According to r²SCAN+rVV10 with HSE06 band edges, the Pm-3m PrCd(110)/R-3m KLaO2(10-14) interface (remark: this method failed a lab check: a barrier's change between two metals on one substrate; 4f levels left out) has an electron barrier of 0.94 eV and a hole barrier of 4.19 eV.
At the r²SCAN level, TmPdSn (Pnma) shows a nearest neighbours (Pd–Sn) of 2.66 Å and a nearest neighbours (Tm–Pd) of 3.06 Å.
According to r²SCAN, Sc4Ir7Si6 (Im-3m) has a highest phonon frequency of 405 cm-1, a mean phonon frequency of 219 cm-1, a Debye temperature of the mean phonon frequency of 421 K, a widest phonon gap of 61 cm-1, a zero point energy of 40.8 meV/atom and an isochoric specific heat at 298 K of 0.224 J/(g K).
According to r²SCAN, Rh8Cu (I4/mmm) (under 8 GPa pressure) has a calculated band gap of 0.0 eV.
According to r²SCAN+rVV10, Fd-3m C(111) grown on P63/mmc BN(0001), fit 2 has a shortest distance across of 1.51 Å.
At the r²SCAN+rVV10 level, Pnma SnSe(100) grown on Immm CsS(011) shows a work of separation of 0.303 J/m², a shortest distance across of 3.42 Å and an interface dipole of 1.21 eV.
According to HSE06 + SOC, In0.9375Ga0.0625Sb/In0.625Al0.375Sb on In0.875Ga0.125Sb(001) has an electron barrier from the first layer into the second of 0.419 eV, a hole barrier from the first layer into the second of 0.128 eV, a calculated first layer's gap of 0.070 eV and a calculated second layer's gap of 0.617 eV.
According to r²SCAN, PbBiOsO6 (P-31c) has a volume of 15 Å³/atom.
At the r²SCAN level, LiTi3N4 (Pm-3m) shows a formation energy of -1.7 eV/atom.
According to HSE, Al on Si's site next to interstitial Na in α-quartz SiO2 (P3221) (remark: the host may rearrange around Al_Si–Na_i(-2); some electrons of Al_Si–Na_i(-2) may be the host's own) has a net spin moment (charge -2) of 0 μB.
At the r²SCAN level, MnPd8Sn2 (Immm) shows a calculated band gap with spin-orbit coupling of 0.00 eV.
At the r²SCAN+U level, Ca2MnInO5 (P21) shows a distance to the next valence band of its spin of 0.00 eV.
According to LDA, cadmium metaborate (Cccm) (ε = +1.6% along [100], all other strain components zero) has a calculated smallest direct gap of 2.904 eV.
At the HSE level, V on Sn's site in Mg2SnGeP4 (I-4) shows a transition level above valence band (+1/0) of 0.04 eV, a transition level below conduction band (+1/0) of 2.24 eV, a transition level above valence band (0/-1) of 0.86 eV and a transition level below conduction band (0/-1) of 1.41 eV.
At the r²SCAN+rVV10 level, P63/mmc AgCoO2(0001) grown on R-3m MgB9N(0001) shows a shortest distance across of 2.21 Å and an interface dipole of -0.777 eV.
According to r²SCAN+rVV10, the Sr5Sn2P6 (010) surface (Pbam) (terminated by Sr over P) has an outer atoms move out from slab middle (Sr) of -0.04 Å.